Ir-Co compound IrCo (P-3m1); PBEsol+DMFT; highest long-lived on-site d-electron moment in the paramagnetic (PM) phase 0.780 Bohr magnetons; largest instantaneous d-shell magnetic moment 1.637 Bohr magnetons; m*/m_band 1.985
Co-Sn compound Co2Sn3 (P6_3/mmc); PBEsol+DMFT; highest long-lived on-site d-electron moment in the paramagnetic (PM) phase 0.196 Bohr magnetons; largest instantaneous d-shell magnetic moment 1.376 Bohr magnetons; m*/m_band 1.433
Pr-Ni compound PrNi5 (P6/mmm); PBEsol+DMFT; highest long-lived on-site d-electron moment in the paramagnetic (PM) phase 0.170 Bohr magnetons; largest instantaneous d-shell magnetic moment 1.029 Bohr magnetons; m*/m_band 1.747
Sr2RhCdN (P4/mmm); PBEsol+DMFT; highest long-lived on-site d-electron moment in the paramagnetic (PM) phase 0.044 Bohr magnetons; largest instantaneous d-shell magnetic moment 1.146 Bohr magnetons; m*/m_band 1.032
yttrium cobalt nickel arsenide (YCoNiAs2) (P4/nmm); PBEsol+DMFT; highest long-lived on-site d-electron moment in the paramagnetic (PM) phase 0.096 Bohr magnetons; largest instantaneous d-shell magnetic moment 1.350 Bohr magnetons; m*/m_band 1.250
Zr2Ni2P3 (P-1); PBEsol+DMFT; highest long-lived on-site d-electron moment in the paramagnetic (PM) phase 0.047 Bohr magnetons; largest instantaneous d-shell magnetic moment 0.992 Bohr magnetons
Ti2C (P42/mnm); PBEsol+DMFT; highest long-lived on-site d-electron moment in the paramagnetic (PM) phase 0.078 Bohr magnetons; largest instantaneous d-shell magnetic moment 1.575 Bohr magnetons; m*/m_band 1.147
ordered Zr0.5Ti2.5GaO (Amm2); PBEsol+DMFT; highest long-lived on-site d-electron moment in the paramagnetic (PM) phase 0.177 Bohr magnetons; largest instantaneous d-shell magnetic moment 1.617 Bohr magnetons; m*/m_band 1.216
Ca-Rh-Zn compound Ca2Rh3Zn (R-3m); PBEsol+DMFT; highest long-lived on-site d-electron moment in the paramagnetic (PM) phase 0.111 Bohr magnetons; largest instantaneous d-shell magnetic moment 1.086 Bohr magnetons; m*/m_band 1.210